Task: estimate the MACE-MPA-0 (machine-learned potential) result for AgLiO₄ThTl₂ in Cm, no. 8.
Answer: conventional cell volume 413.0 Å³ and number of formula units Z 2

Task: estimate the r²SCAN+rVV10 result for HgI₂In₂Te₃ in C2, no. 5.
Answer: volume of the unit cell (Z = 2) 603.2 Å³

Q: What does MACE-MPA-0+D3(BJ) (machine-learned potential) give for O₄PTa in Cmmm, no. 65?
A: The unit cell volume (Z = 2) is 119.7 Å³ and the volume per atom is 9.978 Å³.

Task: estimate the r²SCAN+rVV10 result for C₁₀H₈Cl₂CoN₂ in P1̄, no. 2.
Answer: cell volume 504.6 Å³ and number of atoms in the cell 46

Task: estimate the HSE06 result for Ir₂Li₃Pd in Cmmm, no. 65.
Answer: unit cell volume (Z = 2) 147.7 Å³ and volume per atom 12.31 Å³

Q: What does SevenNet-l3i5 (machine-learned potential) give for Rh in Fm-3m?
A: The cell volume (4 atoms) is 56.96 Å³ and the volume per atom is 14.24 Å³.

Task: estimate the r²SCAN+rVV10 result for K2TeOF4 in Cmcm.
Answer: cell volume V (32 atoms) 537.9 Å³

Task: estimate the PET-OMat-S (machine-learned potential) result for Ga₄Li₁₂O₁₁S in Amm2, no. 38.
Answer: unit cell volume (56 atoms) 624.0 Å³

Task: estimate the PBEsol result for Al₂BaGeO₆ in R3̄, no. 148.
Answer: unit-cell volume (hexagonal axes) 392.6 Å³ and number of formula units Z 3

Q: What does MACE-MPA-0 (machine-learned potential) give for CTa₂Ti in Cmmm, no. 65?
A: The conventional cell volume is 120.5 Å³ and the number of atoms in the cell is 8.

Q: What does r²SCAN give for Ge₂Ni₂Tm in I4/mmm, no. 139?
A: The unit cell volume is 155.2 Å³ and the number of formula units Z is 2.

Q: What does PBEsol give for beta-tridymite SiO2 in P63/mmc?
A: The cell volume V is 205.5 Å³ and the number of atoms in the cell is 12.

Q: What does r²SCAN give for C₂Na₂Pd in P3̄m1, no. 164?
A: The conventional cell volume (Z = 1) is 89.21 Å³ and the volume per atom is 17.84 Å³.

Task: estimate the r²SCAN result for Mn5Fe5Si2C2 in Cmcm.
Answer: volume of the conventional unit cell (Z = 4) 615.4 Å³ and volume per atom 10.99 Å³

Q: What does HSE12s give for CuInMg₂Se₄ in Cm, no. 8?
A: The cell volume is 410.9 Å³, the number of atoms in the cell is 16 and the volume per atom is 25.68 Å³.

Q: What does WC give for Hf2ZnCu in P4/mmm?
A: The unit cell volume (Z = 1) is 67.66 Å³.

Q: What does r²SCAN give for C15 GdFe2 in Fd-3m?
A: The unit cell volume is 402.5 Å³ and the number of formula units Z is 8.

Q: What does rigid-ion Morse (force field) give for modified spinel zinc silicate?
A: The volume of the conventional unit cell (Z = 8) is 535.7 Å³.

Task: estimate the r²SCAN result for Be₄O₇Zn₃ in P2₁, no. 4.
Answer: unit cell volume (28 atoms) 242.2 Å³

Task: estimate the WC result for Ga3AlP2Bi2 in P3m1.
Answer: conventional cell volume (8 atoms) 207.4 Å³

Q: What does r²SCAN+U give for Ni₈O₃₂Rh₁₅V in Cm, no. 8?
A: The volume of the unit cell is 1228 Å³, the number of formula units Z is 2 and the volume per atom is 10.96 Å³.

Task: estimate the PBEsol result for cadmium selenide (CdSe) in R3m, no. 160.
Answer: cell volume (hexagonal axes) 844.0 Å³, number of atoms in the cell 30 and volume per atom 28.13 Å³

Q: What does r²SCAN give for Ba3SrCa3 in R3?
A: The unit cell volume (hexagonal axes, Z = 3) is 1147 Å³.

Q: What does optPBE-vdW give for C₆H₉AlF₃NO in P2₁/c, no. 14?
A: The unit cell volume is 844.1 Å³ and the number of atoms in the cell is 84.

Task: estimate the Stillinger-Weber (force field) result for S₄SeTeZn₆ in R3, no. 146.
Answer: conventional cell volume (hexagonal axes, Z = 3) 788.2 Å³ and volume per atom 21.89 Å³

Q: What does r²SCAN give for Nb₃P₈Ta in P1, no. 1?
A: The cell volume is 192.2 Å³, the number of formula units Z is 1 and the volume per atom is 16.02 Å³.

Task: estimate the HSE06 result for Co₄CuFePt₆ in Pmm2, no. 25 (remark: doubtful: the cell isn't fully relaxed).
Answer: cell volume (Z = 1) 168.9 Å³

Task: estimate the MACE-MPA-0 (machine-learned potential) result for CuHf₄Pd in Cmmm, no. 65.
Answer: cell volume V 230.6 Å³ and number of atoms in the cell 12

Task: estimate the PET-OMAD-S (machine-learned potential) result for GeMoSiTi in Pmm2, no. 25.
Answer: conventional cell volume (8 atoms) 121.3 Å³

Q: What does HSE06+D3 give for ZrOSe in P-6m2?
A: The unit cell volume is 45.06 Å³ and the number of formula units Z is 1.

Task: estimate the HSE06 result for Mg8SeTe7 in Pmm2.
Answer: unit-cell volume 523.9 Å³ and number of formula units Z 1

Task: estimate the PBEsol result for CuPd₃ in I4/mmm, no. 139.
Answer: unit cell volume 110.7 Å³ and number of formula units Z 2